First-principles data

formula	symmetry	method	remark	result
scandium lead sulfide (Sc2PbS4)	R-3m	HSE06+D3(BJ)	-	volume of the conventional unit cell (hexagonal axes, 21 atoms) 505.1 Å³; volume per atom 24.05 Å³
kononovite (NaMg(SO4)F)	-	r2SCAN	-	volume of the conventional unit cell (Z = 4) 365.4 Å³; volume per atom 11.42 Å³
strontium hafnium oxide (Sr2Hf3O8)	C2/m	HSE06	-	volume of the conventional unit cell (Z = 2) 394.9 Å³
intermetallic W2MoAl	P42/mmc	LDA+SOC	-	volume of the conventional unit cell 118.5 Å³; number of formula units Z 2
Li2In2GeS6	Cc	rev-vdW-DF2	-	volume of the conventional unit cell (Z = 4) 994.8 Å³
(SOCl2)2(Cl2)	P2/c	r2SCAN+D3	-	volume of the conventional unit cell (Z = 2) 512.0 Å³; volume per atom 25.60 Å³
InAl2B2As5	R3m	PET-OMat-S (machine-learned potential)	-	volume of the conventional unit cell (hexagonal axes) 621.0 Å³; number of atoms in the cell 30
intermetallic Ba2Zn2Al	C2/m	LDA	-	volume of the conventional unit cell 266.7 Å³; number of formula units Z 2; volume per atom 26.67 Å³
ordered Sr0.5Ca0.5O2	C2	HSE06	-	volume of the conventional unit cell (12 atoms) 168.3 Å³
intermetallic SrAgGa6	P4/mmm	r2SCAN+SOC	-	volume of the conventional unit cell (8 atoms) 161.9 Å³
InGaTe2	Cm	HSE06	-	volume of the conventional unit cell 516.3 Å³; number of atoms in the cell 16
rubidium lithium cadmium selenide (RbLiCdSe2)	I-4m2	PBEsol	-	volume of the conventional unit cell (Z = 2) 260.7 Å³
Cu3VTe3Se	R3m	r2SCAN	-	volume of the conventional unit cell (hexagonal axes, 24 atoms) 630.5 Å³
Si5Se6	C2/m	PBEsol	-	volume of the conventional unit cell 437.7 Å³; number of atoms in the cell 22
RbNaNi2F6	P4mm	r2SCAN+U	-	volume of the conventional unit cell (10 atoms) 129.9 Å³
europium platinum silicide (EuPtSi)	P-6m2	PBE	-	volume of the conventional unit cell (3 atoms) 65.55 Å³; volume per atom 21.85 Å³
rubidium sodium sulfide (RbNaS3)	Cmc21	PBEsol	doubtful	volume of the conventional unit cell (20 atoms) 538.9 Å³
Ba2Bi2O2Te2S	C2/m	HSE06	-	volume of the conventional unit cell 512.4 Å³; number of formula units Z 2
titanium arsenide	Fm-3m	optB88-vdW	-	volume of the conventional unit cell (Z = 4) 141.5 Å³
GaCrGeS5	Cmc21	r2SCAN+rVV10	-	volume of the conventional unit cell (32 atoms) 724.5 Å³
thionyl dichloride	P-1	r2SCAN+rVV10	-	volume of the conventional unit cell 185.0 Å³; number of formula units Z 2
Ti6MoCo5	Cmmm	r2SCAN	-	volume of the conventional unit cell 328.3 Å³; number of atoms in the cell 24; volume per atom 13.68 Å³
cobalt copper silicide (CoCuSi4)	R-3m	PBEsol	-	volume of the conventional unit cell (hexagonal axes, 18 atoms) 242.1 Å³
calcium tin telluride (Ca5SnTe6)	C2/m	r2SCAN+rVV10	-	volume of the conventional unit cell (24 atoms) 771.1 Å³
magnesium sesquicarbide	C2/m	MS1	-	volume of the conventional unit cell 109.1 Å³; number of formula units Z 2
palladium aluminum oxide (Pd2Al3O7)	C2/m	r2SCAN	-	volume of the conventional unit cell (24 atoms) 245.8 Å³
Ca2Se7O16	P1	r2SCAN	-	volume of the conventional unit cell 417.3 Å³; number of formula units Z 1; volume per atom 16.69 Å³
CsRbPdBrCl5	Imm2	PBEsol	-	volume of the conventional unit cell 510.2 Å³; number of formula units Z 2
cesium copper arsenide (Cs3Cu3As2)	R-3m	PBE	-	volume of the conventional unit cell (hexagonal axes) 757.2 Å³; number of formula units Z 3
ordered MgS0.5Se0.5	P3m1	PBEsol	-	volume of the conventional unit cell 99.27 Å³; number of atoms in the cell 4
Pt	Fm-3m	PBE	-	volume of the conventional unit cell 62.49 Å³; number of atoms in the cell 4
Al4PAs3	Cm	PET-OMat-S+D3(BJ) (machine-learned potential)	-	volume of the conventional unit cell 353.7 Å³; number of formula units Z 2